Q: What does r2SCAN+rVV10 give for amorphous Si82H18 at 2.229 g/cm³ (remark: a learned potential made the glass)?
A: The vibrational entropy S_vib at room temperature is 2.16 k_B per atom and the energy of zero-point motion is 85.7 meV per atom.

Task: estimate the r2SCAN meta-GGA result for a-FeWCoP (atomic ratio Fe:W:Co:P = 57:13:10:20) (remark: a learned potential made the glass).
Answer: vibrational entropy S_vib at room temperature 3.58 k_B per atom and energy of zero-point motion 38.3 meV per atom

Q: What does r2SCAN+rVV10 give for non-crystalline Al–Si–La–O–N (26.1 at.% Al, 9 at.% Si, 7.7 at.% La, 34.3 at.% O and 22.9 at.% N) (remark: a learned potential made the glass)?
A: The vibrational entropy S_vib at room temperature is 1.78 k_B per atom and the energy of zero-point motion is 89.0 meV per atom.

Q: What does r2SCAN+rVV10 give for non-crystalline Zn–Ga–In–W–O (18.5 at.% Zn, 9.3 at.% Ga, 6.9 at.% In, 5.6 at.% W and 59.7 at.% O) (remark: a learned potential made the glass)?
A: The vibrational entropy S_vib at room temperature is 2.68 k_B per atom and the energy of zero-point motion is 64.9 meV per atom.

Task: estimate the r2SCAN+rVV10 result for amorphous La79Zr21 oxide (remark: a learned potential made the glass).
Answer: vibrational entropy S_vib at room temperature 3.05 k_B per atom and energy of zero-point motion 51.6 meV per atom

Task: estimate the r2SCAN meta-GGA result for amorphous Ni44Pt31B18P7 (remark: a learned potential made the glass).
Answer: vibrational entropy S_vib at room temperature 3.70 k_B per atom and energy of zero-point motion 41.7 meV per atom

Q: What does r2SCAN+rVV10 give for non-crystalline In–Zn–Sn–O (18.6 at.% In, 14.9 at.% Zn, 7.9 at.% Sn and 58.6 at.% O) (remark: a learned potential made the glass)?
A: The vibrational entropy S_vib at room temperature is 2.67 k_B per atom and the energy of zero-point motion is 60.9 meV per atom.

Q: What does r2SCAN+rVV10 give for non-crystalline SiC:H (44 at.% Si, 21 at.% C and 35 at.% H, 1.864 g/cc) (remark: a learned potential made the glass; the alloy has partly unmixed)?
A: The vibrational entropy S_vib at room temperature is 1.48 k_B per atom and the energy of zero-point motion is 139 meV per atom.

Q: What does r2SCAN+rVV10 give for non-crystalline SbSe (atomic ratio Sb:Se = 18:82) (remark: a learned potential made the glass)?
A: The vibrational entropy S_vib at room temperature is 5.44 k_B per atom and the energy of zero-point motion is 22.9 meV per atom.

Q: What does r2SCAN+rVV10 give for amorphous As34In6Se60 (remark: a learned potential made the glass)?
A: The vibrational entropy S_vib at room temperature is 5.09 k_B per atom and the energy of zero-point motion is 25.5 meV per atom.

Q: What does r2SCAN+rVV10 give for non-crystalline Si–Na–B–O (24.3 at.% Si, 13.4 at.% Na, 2.8 at.% B and 59.5 at.% O) (remark: a learned potential made the glass)?
A: The vibrational entropy S_vib at room temperature is 2.04 k_B per atom and the energy of zero-point motion is 94.2 meV per atom.

Q: What does r2SCAN+rVV10 give for non-crystalline Al–Si–B–O–N (25.8 at.% Al, 13.7 at.% Si, 3.4 at.% B, 28.5 at.% O and 28.5 at.% N) (remark: a learned potential made the glass)?
A: The vibrational entropy S_vib at room temperature is 1.42 k_B per atom and the energy of zero-point motion is 102 meV per atom.

Q: What does r2SCAN meta-GGA give for a-ZrP (atomic ratio Zr:P = 77:23) (remark: a learned potential made the glass)?
A: The vibrational entropy S_vib at room temperature is 4.05 k_B per atom and the energy of zero-point motion is 32.3 meV per atom.

Task: estimate the r2SCAN+rVV10 result for non-crystalline Si–B–P–O (17.6 at.% Si, 9.8 at.% B, 6.4 at.% P and 66.1 at.% O) (remark: a learned potential made the glass).
Answer: vibrational entropy S_vib at room temperature 1.65 k_B per atom and energy of zero-point motion 112 meV per atom

Task: estimate the r2SCAN meta-GGA result for amorphous W60B20N20 (remark: a learned potential made the glass).
Answer: vibrational entropy S_vib at room temperature 3.05 k_B per atom and energy of zero-point motion 57.4 meV per atom

Q: What does r2SCAN meta-GGA give for a-NiPd (remark: a learned potential made the glass; some cells are partly ordered)?
A: The vibrational entropy S_vib at room temperature is 4.26 k_B per atom and the energy of zero-point motion is 29.7 meV per atom.

Q: What does r2SCAN+rVV10 give for non-crystalline GeAsTe (atomic ratio Ge:As:Te = 35:33:32) (remark: a learned potential made the glass)?
A: The vibrational entropy S_vib at room temperature is 5.00 k_B per atom and the energy of zero-point motion is 24.9 meV per atom.

Task: estimate the r2SCAN+rVV10 result for non-crystalline Hf–Si–La–O (18 at.% Hf, 9 at.% Si, 7.6 at.% La and 65.4 at.% O) (remark: a learned potential made the glass).
Answer: vibrational entropy S_vib at room temperature 2.39 k_B per atom and energy of zero-point motion 73.8 meV per atom

Task: estimate the r2SCAN+rVV10 result for amorphous Hf89Al11 oxynitride with 5% N (remark: a learned potential made the glass).
Answer: vibrational entropy S_vib at room temperature 2.37 k_B per atom and energy of zero-point motion 69.7 meV per atom

Task: estimate the r2SCAN+rVV10 result for non-crystalline Si–Ca–O (27.8 at.% Si, 8.3 at.% Ca and 63.9 at.% O) (remark: a learned potential made the glass).
Answer: vibrational entropy S_vib at room temperature 1.88 k_B per atom and energy of zero-point motion 96.4 meV per atom

Task: estimate the r2SCAN+rVV10 result for non-crystalline La–Ti–O (18.6 at.% La, 17.9 at.% Ti and 63.6 at.% O) (remark: a learned potential made the glass).
Answer: vibrational entropy S_vib at room temperature 2.59 k_B per atom and energy of zero-point motion 63.5 meV per atom

Q: What does r2SCAN+rVV10 give for amorphous Ge49Te51 (remark: a learned potential made the glass)?
A: The vibrational entropy S_vib at room temperature is 5.46 k_B per atom and the energy of zero-point motion is 21.0 meV per atom.

Task: estimate the r2SCAN+rVV10 result for amorphous Si15As5Te50S30 (remark: a learned potential made the glass; the alloy has partly unmixed).
Answer: vibrational entropy S_vib at room temperature 4.81 k_B per atom and energy of zero-point motion 34.1 meV per atom

Task: estimate the r2SCAN+rVV10 result for non-crystalline GeSiTeS (atomic ratio Ge:Si:Te:S = 31:9:43:17) (remark: a learned potential made the glass).
Answer: vibrational entropy S_vib at room temperature 4.86 k_B per atom and energy of zero-point motion 29.7 meV per atom